Ti₅ZrO₃ [P31m]; PBEsol+DMFT; linear specific heat coefficient γ 9.090 mJ/(mol K²)
ordered Ga₀.₄Al₀.₆As [C2]; PBEsol; min. optical phonon freq. at Γ (imag. as negative) 90.72 cm^-1; αV/3 (300 K) 4.575 ppm/°C; Grüneisen constant γ at room temperature 0.597; Cp at room temperature 45.20 J/(mol K); entropy at 298.15 K 59.60 J/(mol K)
Fe₂WV₃ [P4/mmm]; PBEsol+DMFT; linear specific heat coefficient γ 26.772 mJ/(mol K²)
NiMgP [P4/nmm]; PBEsol+DMFT; linear specific heat coefficient γ 4.419 mJ/(mol K²)
BaSrMg2 [Cm]; r²SCAN; E_above_hull 72 meV per atom; atomisation energy per atom 1.83 eV per atom; density of states at the Fermi energy 0.79 per eV per atom; bare electronic specific heat coefficient γ 7.44 mJ/(mol K²); crystal density 2.91 g/cm^3
WTa [Fd3̄m]; PET-OMAD-S (machine-learned potential); min. optical phonon freq. at Γ (imag. as negative) 149.8 cm^-1; αV/3 (300 K) 5.951 ppm/°C; Grüneisen constant γ at room temperature 1.737; Cp at room temperature 48.36 J/(mol K); entropy at 298.15 K 72.26 J/(mol K)
TiTaW [P3m1]; r²SCAN; E_above_hull 42 meV per atom; atomisation energy per atom 6.90 eV per atom; density of states at the Fermi energy 0.96 per eV per atom; bare electronic specific heat coefficient γ 6.78 mJ/(mol K²); crystal density 13.61 g/cm^3; formation energy with SOC -0.022 eV per atom
ZnNiBa₂ [R3m]; PBEsol+DMFT; linear specific heat coefficient γ 5.112 mJ/(mol K²)
Co₂Y₂Mg [Immm], at 1.5 GPa; PBEsol+DMFT; linear specific heat coefficient γ 7.725 mJ/(mol K²)
amorphous (In₀.₆₄Ga₀.₃₆)₂O₃; r2SCAN+rVV10 (remark: a learned potential made the glass); phonon entropy Sph (T = 300 K) 2.57 k_B per atom; vibrational zero-point energy 63.8 meV per atom
Cu₄NiHf [F4̄3m]; r²SCAN; E_above_hull 42 meV per atom; atomisation energy per atom 4.59 eV per atom; density of states at the Fermi energy 0.36 per eV per atom; bare electronic specific heat coefficient γ 5.04 mJ/(mol K²); crystal density 10.64 g/cm^3; formation energy with SOC -0.159 eV per atom
HfMn6Co6 [Immm]; r²SCAN; E_above_hull 168 meV per atom; atomisation energy per atom 4.24 eV per atom; density of states at the Fermi energy 0.63 per eV per atom; bare electronic specific heat coefficient γ 19.4 mJ/(mol K²); crystal density 8.35 g/cm^3; formation energy with SOC -0.079 eV per atom
hexagonal close-packed Ti, -2.4% biaxial strain in the (10-10) plane; PBEsol+DMFT; linear specific heat coefficient γ 3.239 mJ/(mol K²) [observed: unstrained Ti (hcp, P63/mmc): Sommerfeld coefficient = 3.35 mJ/(mol K²) (specific heat)]
amorphous SiC (atomic ratio Si:C = 44:56, mass density 2.537 g cm⁻³); r2SCAN+rVV10 (remark: a learned potential made the glass; the glass is under strong stress); phonon entropy Sph (T = 300 K) 1.29 k_B per atom; vibrational zero-point energy 102 meV per atom
amorphous Al47Hf20Zr19Si14 oxide; r2SCAN+rVV10 (remark: a learned potential made the glass); phonon entropy Sph (T = 300 K) 1.90 k_B per atom; vibrational zero-point energy 83.4 meV per atom
Al₅TaTi₄ [P4/mmm]; PBEsol+DMFT; linear specific heat coefficient γ 25.53 mJ/(mol K²)